Compound	Symmetry	System	Theory	Remark	E_f(q = -2, EF = E_VBM) [eV]
ordered BaSe0.8S0.2	#71	point defect V(Ba), lattice site 2a (0 0 0), growth environment most favourable for its incorporation	r2SCAN+rVV10 with HSE06 band edges	further charges may be stable	4.10